Calculated properties

Task: estimate the DFT (r2SCAN) result for orthorhombic ordered ScTe0.75Se0.25 [Cmmm].
Answer: shear modulus 33.1 GPa, Young's modulus 86.0 GPa, Poisson ratio 0.30, density 5.49 g/cm³, hydrostatic bulk modulus 70.9 GPa and universal anisotropy index 1.9

Q: What does DFT (r2SCAN) give for tetragonal ordered LaMg0.8Zn0.2 [P4/mmm]?
A: The shear modulus is 21.3 GPa, the Young's modulus is 53.4 GPa, the Poisson ratio is 0.25, the density is 4.67 g/cm³, the hydrostatic bulk modulus is 36.1 GPa and the universal anisotropy index is 2.3.

Q: What does DFT (r2SCAN) give for Y5ScIn3 [P-62m]?
A: The shear modulus is 31.9 GPa, the Young's modulus is 80.9 GPa, the Poisson ratio is 0.27, the density is 5.57 g/cm³, the hydrostatic bulk modulus is 57.6 GPa and the universal anisotropy index is 0.36.

Task: estimate the DFT (r2SCAN) result for cubic IrYSr2O6 [Fm-3m].
Answer: shear modulus 61.1 GPa, Young's modulus 162 GPa, Poisson ratio 0.33, density 6.57 g/cm³, hydrostatic bulk modulus 155 GPa and universal anisotropy index 2.1

Q: What does DFT (r2SCAN) give for hexagonal Sc10Ge3As3 [P-62m]?
A: The shear modulus is 67.7 GPa, the Young's modulus is 163 GPa, the Poisson ratio is 0.21, the density is 4.69 g/cm³, the hydrostatic bulk modulus is 91.8 GPa and the universal anisotropy index is 0.06.

Task: estimate the DFT (r2SCAN) result for orthorhombic Cu4Lu3Si4 [Immm].
Answer: shear modulus 89.6 GPa, Young's modulus 216 GPa, Poisson ratio 0.20, density 8.51 g/cm³, hydrostatic bulk modulus 122 GPa and universal anisotropy index 0.08

Task: estimate the DFT (r2SCAN) result for orthorhombic AlAg3Mg2 [Cmmm].
Answer: shear modulus 35.6 GPa, Young's modulus 93.1 GPa, Poisson ratio 0.31, density 6.40 g/cm³, hydrostatic bulk modulus 81.3 GPa and universal anisotropy index 3.1

Task: estimate the DFT (r2SCAN) result for orthorhombic MnAsSe [Pmn21].
Answer: shear modulus 32.9 GPa, Young's modulus 83.6 GPa, Poisson ratio 0.27, density 5.63 g/cm³, hydrostatic bulk modulus 59.7 GPa and universal anisotropy index 0.22

Task: estimate the DFT (r2SCAN) result for La2Pd3AgP4 [P-4m2].
Answer: shear modulus 45.7 GPa, Young's modulus 122 GPa, Poisson ratio 0.33, density 7.45 g/cm³, hydrostatic bulk modulus 120 GPa and universal anisotropy index 0.14

Task: estimate the DFT (r2SCAN) result for tetragonal CuPtCaSi2 [I-4m2].
Answer: shear modulus 53.9 GPa, Young's modulus 140 GPa, Poisson ratio 0.30, density 7.04 g/cm³, hydrostatic bulk modulus 118 GPa and universal anisotropy index 0.38

Task: estimate the DFT (r2SCAN) result for hexagonal Fe6LuGe6 [P6/mmm].
Answer: shear modulus 84.7 GPa, Young's modulus 209 GPa, Poisson ratio 0.23, density 8.59 g/cm³, hydrostatic bulk modulus 131 GPa and universal anisotropy index 0.31

Task: estimate the r2SCAN+U result for monoclinic Ta7Cu6LuO22 [C2].
Answer: shear modulus 60 GPa and Young's modulus 161 GPa

Q: What does DFT (r2SCAN) give for tetragonal RuCo3La4Si4 [P-4m2]?
A: The shear modulus is 37.6 GPa, the Young's modulus is 91.6 GPa, the Poisson ratio is 0.22, the density is 6.38 g/cm³, the hydrostatic bulk modulus is 43.0 GPa and the universal anisotropy index is 2.9.

Q: What does DFT (r2SCAN) give for triclinic Ta2Zn4O9 [P-1]?
A: The shear modulus is 54.5 GPa, the Young's modulus is 144 GPa, the Poisson ratio is 0.32, the density is 7.30 g/cm³, the hydrostatic bulk modulus is 133 GPa and the universal anisotropy index is 0.49.

Q: What does DFT (r2SCAN) give for tetragonal Al4Zn13Pt15 [P4mm]?
A: The shear modulus is 66 GPa and the Young's modulus is 177 GPa.

Q: What does DFT (PBEsol) give for rhombohedral BeNiFe2Sc4 [R-3m]?
A: The shear modulus is 53 GPa and the Young's modulus is 136 GPa.